Calculated properties

C22H8F8 in #2 / r2SCAN+rVV10 / nearest neighbours (C–H): 1.08 Å / nearest neighbours (C–F): 1.33 Å / nearest neighbours (C–C): 1.37 Å
Sc4Ti2Ge3C3 in #15 / DFT (r2SCAN) / nearest neighbours (Ti–C): 2.10 Å / nearest neighbours (Sc–C): 2.29 Å / nearest neighbours (Ge–Ge): 2.68 Å
CeOBr2 in #194 / r2SCAN+rVV10 / nearest neighbours (Ce–O): 2.23 Å / nearest neighbours (Ce–Br): 3.06 Å
CaAg4Sn12 in Im-3 / DFT (r2SCAN) / nearest neighbours (Ag–Sn): 2.76 Å / nearest neighbours (Ca–Sn): 3.70 Å